Calculated properties

formula & space group & functional & result \\
\hline
trigonal BGaP$_2$ & P3m1 & PBEsol & conventional cell volume 124.6 Å³; number of atoms in the cell 8; volume per atom 15.58 Å³ \\
cubic Ge$_3$Pt$_2$Zn & Pn-3m & PBEsol & unit cell volume 209.6 Å³; number of atoms in the cell 12 \\
trigonal La$_2$O$_2$Se (lanthanum oxyselenide) & P-3m1 & r²SCAN & unit cell volume (5 atoms) 103.8 Å³; volume per atom 20.75 Å³ \\
trigonal Bi$_2$Ge$_2$Te$_5$ & - & r²SCAN+D4 & cell volume (9 atoms) 281.7 Å³ \\
CuZn2GaS4 & I-42m & PET-MAD-S 1.6 (machine-learned potential) & cell volume (16 atoms) 305.8 Å³; volume per atom 19.11 Å³ \\
In$_{4}$P$_{2}$AsBi & P1 & GFN1-xTB (tight binding) & conventional cell volume 242.2 Å³; number of formula units Z 1; volume per atom 30.28 Å³ \\
rhombohedral F$_3$LiNb & R-3 & PBE & volume of the unit cell (hexagonal axes) 334.1 Å³; number of atoms in the cell 30; volume per atom 11.14 Å³ \\
rhombohedral Be$_2$S$_5$Zn$_3$ & R3m & PBEsol & volume of the unit cell (hexagonal axes) 515.9 Å³; number of atoms in the cell 30; volume per atom 17.20 Å³ \\
tetragonal Ge$_3$LaPt & I4mm & HSE12s & unit cell volume 201.2 Å³; number of formula units Z 2; volume per atom 20.12 Å³ \\
tetragonal BPSi$_2$ & I-42d & PBEsol & unit cell volume (Z = 4) 241.7 Å³ \\
tetragonal AuMn$_2$S$_4$Sn & I-42m & MACE-MPA-0 (machine-learned potential) & unit cell volume (Z = 2) 369.8 Å³ \\
rhombohedral Ga$_4$N$_5$Y & R-3m & PBEsol & volume of the unit cell (hexagonal axes, Z = 3) 311.8 Å³ \\